Ag2HgSnS4 [Pmn21] | r2SCAN+rVV10 | unit-cell volume 388.8 Å³ | number of formula units Z 2
C<sub>15</sub>H<sub>14</sub>Cl<sub>2</sub>CuN<sub>6</sub>O<sub>2</sub> [P-1, #2] | r2SCAN+rVV10 | unit-cell volume 840.8 Å³ | number of atoms in the cell 80 | volume per atom 10.51 Å³
NiCd [Fd-3m] | r2SCAN | unit-cell volume 1462 Å³ | number of atoms in the cell 96 | volume per atom 15.23 Å³
PdAuCu4Al6 [I4/mmm] | SevenNet-l3i5 (machine-learned potential) | unit-cell volume (24 atoms) 337.4 Å³
TiRh<sub>9</sub> [P4/m, #83] | r2SCAN | unit-cell volume (Z = 1) 138.3 Å³
ZrMoCu<sub>6</sub> [Pmm2, #25] | PBE | unit-cell volume 110.0 Å³ | number of formula units Z 1
Al<sub>15</sub>Si<sub>3</sub>P<sub>11</sub> [Pmm2, #25] | r2SCAN | unit-cell volume 599.1 Å³ | number of atoms in the cell 29 | volume per atom 20.66 Å³
In<sub>4</sub>P<sub>3</sub>Sb [Cm, #8] | r2SCAN | unit-cell volume 446.5 Å³ | number of formula units Z 2